Computed values

With MS2, we obtain for Y2InGaO6 in P-6m2 a unit-cell volume of 132.7 Å³, a number of formula units Z of 1 and a volume per atom of 13.27 Å³.
With r2SCAN+rVV10, we obtain for ZrCsTe2 in R-3m a unit-cell volume (hexagonal axes, 12 atoms) of 410.8 Å³ and a volume per atom of 34.23 Å³.
Calculations on ZnRh3Nb2 in P4/mmm with SevenNet-l3i5 (machine-learned potential) yield a volume of the conventional unit cell (Z = 1) of 93.01 Å³.
Calculations on Rb2SiF6 in Fm-3m with DFT-LDA yield a conventional cell volume of 521.1 Å³, a number of atoms in the cell of 36 and a volume per atom of 14.47 Å³.
With DFT (PBEsol), we obtain for In2AsSb in P3m1 a cell volume V of 124.4 Å³ and a number of atoms in the cell of 4.
Calculations on L12 Ga3Lu with DFT (PBEsol) yield a cell volume V of 71.15 Å³ and a number of formula units Z of 1.
Calculations on Pd3Ta in Pmmn with r2SCAN meta-GGA yield a unit cell volume (Z = 2) of 121.7 Å³.
With r2SCAN meta-GGA, we obtain for PdIr3 in I4/mmm a unit cell volume of 114.5 Å³, a number of atoms in the cell of 8 and a volume per atom of 14.31 Å³.
Calculations on brownmillerite In2Sr2O5 with DFT (PBE) yield a cell volume V (36 atoms) of 578.6 Å³ and a volume per atom of 16.07 Å³.
With HSE06 hybrid DFT, we obtain for PdFr2F6 in Fm-3m a volume of the unit cell of 805.5 Å³ and a number of atoms in the cell of 36.
Calculations on VTaC2 in P-6m2 with PET-OMat-S (machine-learned potential) yield a conventional cell volume of 48.35 Å³ and a number of formula units Z of 1.
With HSE06 hybrid DFT, we obtain for ZnCN2 in I-42d a unit-cell volume of 430.1 Å³ and a number of atoms in the cell of 32.
With r2SCAN meta-GGA, we obtain for ZnOsSi in Fdd2 a unit cell volume of 313.9 Å³ and a number of formula units Z of 8.
With DFT (PBE), we obtain for PbSiGe2 in P3m1 a cell volume V (4 atoms) of 108.2 Å³.
With DFT (PBE), we obtain for RuNi in P4/mmm a volume of the conventional unit cell of 24.76 Å³ and a number of atoms in the cell of 2.
Calculations on Ti2BiKO6 in P4mm with DFT (PBEsol) yield a conventional cell volume of 123.9 Å³ and a number of atoms in the cell of 10.
With HSE06 hybrid DFT, we obtain for Zn2MgS3 in Imm2 a conventional cell volume (Z = 2) of 250.3 Å³.
With DFT (PBEsol), we obtain for GaSc3N4 in P-43m a cell volume V of 108.2 Å³ and a number of formula units Z of 1.
Calculations on tetragonal InLiO2 with PET-OMat-S (machine-learned potential) yield a volume of the unit cell of 181.7 Å³ and a number of formula units Z of 4.
With r2SCAN+rVV10, we obtain for Si3H12AlN in R3m a conventional cell volume (hexagonal axes, Z = 3) of 585.4 Å³ and a volume per atom of 11.48 Å³.
Calculations on Al3InO6 in C2/c with r2SCAN+rVV10 yield a conventional cell volume of 416.0 Å³ and a number of atoms in the cell of 40.
With DFT (PBEsol), we obtain for Cu8S5Se3 in P3m1 a unit cell volume of 286.5 Å³ and a number of formula units Z of 1.
With r2SCAN+rVV10, we obtain for NbTa2Te6 in C2/m a cell volume V (Z = 2) of 481.7 Å³ and a volume per atom of 26.76 Å³.
Calculations on ZnKAs in P6_3/mmc with HSEsol yield a volume of the unit cell of 154.7 Å³, a number of atoms in the cell of 6 and a volume per atom of 25.78 Å³.
Calculations on Ge2H2Cl4 in P2_1/c with r2SCAN+rVV10 yield a unit-cell volume (Z = 2) of 366.8 Å³.
Calculations on PbBr2 in Cmce with rev-vdW-DF2 (remark: doubtful: a label or description may not fit the structure that was computed) yield a unit-cell volume (12 atoms) of 434.3 Å³.
With MS-B86bl, we obtain for PbTi3O in Pm-3m (remark: doubtful) a conventional cell volume of 77.61 Å³ and a number of formula units Z of 1.
With MACE-MPA-0 (a learned potential that was trained on PBE), at its own relaxed structure and not DFT's, we obtain for hydrophilite (CaCl2) (remark: in space group P4_2/mnm) a unit-cell volume of 175.5 Å³, a number of atoms in the cell of 6 and a volume per atom of 29.25 Å³.
With r2SCAN+rVV10, we obtain for MoLa2O6 in I4_1/acd a unit cell volume of 1066 Å³ and a number of atoms in the cell of 72.
With r2SCAN+rVV10, we obtain for Mn3Rb4Cl4F8 in I4/mmm a cell volume V of 918.8 Å³, a number of atoms in the cell of 38 and a volume per atom of 24.18 Å³.
With CHGNet 0.3.0 (machine-learned potential), we obtain for Nb7TaN8 in Pmm2 a conventional cell volume of 173.6 Å³ and a number of formula units Z of 1.
With r2SCAN meta-GGA, we obtain for Ag2PdLa6 in Amm2 a volume of the unit cell of 549.5 Å³ and a number of atoms in the cell of 18.